First-principles data

compound & space group & theory & result \\
\hline
MgScTi$_2$N & P4/mmm & r²SCAN & cell volume V (5 atoms) 78.59 Å³ \\
La2SbSe & P4/mmm & LDA+SOC & cell volume V 119.9 Å³; number of atoms in the cell 4 \\